Formula  Space group  Method  Result
AlPd₆Sb₂  P-62m  r2SCAN meta-GGA  magnitude of the Sb quadrupole coupling constant 180 MHz; max. NQR freq. (Sb) 54.1 MHz
PuZnKTe₃  Cmcm  r²SCAN+rVV10  magnitude of the Zn quadrupole coupling constant 8.94 MHz; max. NQR freq. (Zn) 2.56 MHz
Co₂TbB₂  I4/mmm  r2SCAN meta-GGA  magnitude of the B quadrupole coupling constant 0.960 MHz; max. NQR freq. (B) 0.480 MHz
Ti₂MnNa₂Se₆  C2/m  r2SCAN meta-GGA  magnitude of the Mn quadrupole coupling constant 5.91 MHz; max. NQR freq. (Mn) 1.60 MHz; zz component of the Ti electric-field-gradient tensor in its principal axis system -0.90 ×10²¹ V/m²; EFG asymmetry parameter η at the Ti site 0.37; magnitude of the Ti quadrupole coupling constant 5.39 MHz; max. NQR freq. (Ti) 1.14 MHz
Zr₂HfMg₃N₆  C2/m  r2SCAN meta-GGA  magnitude of the Zr quadrupole coupling constant 9.19 MHz; max. NQR freq. (Zr) 2.75 MHz
CuPtTi  Cmcm  r2SCAN meta-GGA  magnitude of the Cu quadrupole coupling constant 5.73 MHz; max. NQR freq. (Cu) 2.99 MHz
Ti2Ni2SnSb  I-42d  r2SCAN meta-GGA  magnitude of the Sb quadrupole coupling constant 12.7 MHz; max. NQR freq. (Sb) 3.82 MHz
CrMnFeGa  I-4m2  r2SCAN meta-GGA  magnitude of the Ga quadrupole coupling constant 7.31 MHz; max. NQR freq. (Ga) 3.66 MHz
InPt₂CaSi  P4/nmm  r2SCAN meta-GGA  magnitude of the In quadrupole coupling constant 100 MHz; max. NQR freq. (In) 16.7 MHz; zz component of the Si electric-field-gradient tensor in its principal axis system -2.28 ×10²¹ V/m²; EFG asymmetry parameter η at the Si site 0.00
BaZnSn2S6  C2/c  r²SCAN+rVV10  magnitude of the Zn quadrupole coupling constant 22.4 MHz; max. NQR freq. (Zn) 6.22 MHz; zz component of the Sn electric-field-gradient tensor in its principal axis system 15.7 ×10²¹ V/m²; EFG asymmetry parameter η at the Sn site 0.94
Bi2Cu2O2TeS  P4mm  r2SCAN meta-GGA  magnitude of the O quadrupole coupling constant 0.957 MHz; max. NQR freq. (O) 0.282 MHz; zz component of the Te electric-field-gradient tensor in its principal axis system 14.3 ×10²¹ V/m²; EFG asymmetry parameter η at the Te site 0.00; zz component of the S electric-field-gradient tensor in its principal axis system -2.33 ×10²¹ V/m²; EFG asymmetry parameter η at the S site 0.00
CrGdSeO₆  P-31c  r²SCAN+U  magnitude of the Cr quadrupole coupling constant 5.95 MHz; max. NQR freq. (Cr) 2.98 MHz; zz component of the Se electric-field-gradient tensor in its principal axis system 1.34 ×10²¹ V/m²; EFG asymmetry parameter η at the Se site 0.12; zz component of the O electric-field-gradient tensor in its principal axis system 13.6 ×10²¹ V/m²; EFG asymmetry parameter η at the O site 0.48
CrMoTa₄  P4/mmm  r2SCAN meta-GGA  magnitude of the Cr quadrupole coupling constant 0.763 MHz; max. NQR freq. (Cr) 0.382 MHz
Au₃SrBa  Cmcm  r2SCAN meta-GGA  magnitude of the Sr quadrupole coupling constant 7.63 MHz; max. NQR freq. (Sr) 1.27 MHz
NaReF8  P4/nmm  r2SCAN meta-GGA  magnitude of the Re quadrupole coupling constant 1060 MHz; max. NQR freq. (Re) 318 MHz
Rh₄La₂CaSb₃  P-4m2  r2SCAN meta-GGA  magnitude of the La quadrupole coupling constant 29.9 MHz; max. NQR freq. (La) 6.17 MHz
BiZrMg₆  Amm2  r2SCAN meta-GGA  magnitude of the Bi quadrupole coupling constant 179 MHz; max. NQR freq. (Bi) 29.7 MHz
SrLaY2S4  P2/m  r2SCAN meta-GGA  magnitude of the La quadrupole coupling constant 13.4 MHz; max. NQR freq. (La) 2.84 MHz
V₂BaCl₆  P-31m  r²SCAN+U+rVV10  magnitude of the V quadrupole coupling constant 0.403 MHz; max. NQR freq. (V) 0.086 MHz; zz component of the Cl electric-field-gradient tensor in its principal axis system -6.42 ×10²¹ V/m²; EFG asymmetry parameter η at the Cl site 0.21; magnitude of the Cl quadrupole coupling constant 12.7 MHz; max. NQR freq. (Cl) 6.38 MHz
NiCr  P4/mmm  r2SCAN meta-GGA  magnitude of the Ni quadrupole coupling constant 3.09 MHz; max. NQR freq. (Ni) 1.55 MHz
HfI₂Br₂  P2/c  r²SCAN+rVV10  magnitude of the I quadrupole coupling constant 459 MHz; max. NQR freq. (I) 134 MHz; zz component of the Br electric-field-gradient tensor in its principal axis system 11.4 ×10²¹ V/m²; EFG asymmetry parameter η at the Br site 0.43; magnitude of the Br quadrupole coupling constant 84.8 MHz; max. NQR freq. (Br) 43.7 MHz
Zr3NiPt2Zn2Al  Amm2  r2SCAN meta-GGA  magnitude of the Zn quadrupole coupling constant 2.96 MHz; max. NQR freq. (Zn) 0.811 MHz; zz component of the Al electric-field-gradient tensor in its principal axis system -0.48 ×10²¹ V/m²; magnitude of the Al quadrupole coupling constant 1.69 MHz; max. NQR freq. (Al) 0.503 MHz
TaNbCu2Al2  Amm2  r2SCAN meta-GGA  magnitude of the Nb quadrupole coupling constant 12.5 MHz; max. NQR freq. (Nb) 2.05 MHz
FeMnCaAs₂  I-4m2  r2SCAN meta-GGA  magnitude of the As quadrupole coupling constant 41.5 MHz; max. NQR freq. (As) 21.4 MHz